Simulation summary

Na2NiTiO4 [C2/c] by derived from displacements and Berry phases for the dielectric response (r2SCAN+U) => lowest IR-active phonon frequency 166 cm-1